DFT results

[r²SCAN] beta-sodium borohydride [#137]: energy required to liberate one H2 molecule = 0.96 eV per molecule, mass loss as H2 in the first decomposition step = 5.77 %